[r2SCAN+rVV10] a-Sb0.4S0.6 (remark: a learned potential made the glass; this method failed its lab check; its conductivities tend to be low): κ_AF at 100 K = 0.169 W/mK, κ_AF at 150 K = 0.195 W/mK, κ_AF at 200 K = 0.209 W/mK, κ_AF at 250 K = 0.216 W/mK, κ_AF at 400 K = 0.226 W/mK, κ_AF at 500 K = 0.228 W/mK
[r2SCAN] ZnBeSe2 (Cm, monoclinic) (remark: signs depend on the cell's orientation): Pockels tensor component r11 = -1.08 pm/V, Pockels tensor component r42 = 0.86 pm/V, Pockels tensor component r31 = 0.66 pm/V, Pockels tensor component r23 = 0.66 pm/V, Pockels tensor component r33 = -0.63 pm/V, Pockels tensor component r53 = 0.58 pm/V
[HSE06] MgZn2BeTe4 (I-42m, tetragonal): theoretical energy band gap = 2.8 eV
[r2SCAN+rVV10] As3Se4(001) (C2/m, monoclinic): specific surface energy = 0.2 J/m²
[HSE06] quadruple perovskite TmCu3Mn4O12 (remark: 4f levels left out): theoretical energy band gap = 0.0 eV
[r2SCAN] Y4Mo2Al3C3 (C2/c): resistivity × MFP, worst axis = 54.2 ×10⁻¹⁶ Ω m²
[PBEsol] Mn5Ru (Amm2, orthorhombic) (remark: doubtful: the reference from which the result counts may be unsound): E_form = 0.0 eV/atom
[PBEsol] WPtNi(110) (I4mm, tetragonal), 7.7 Å film: work function Φ = 5.0 eV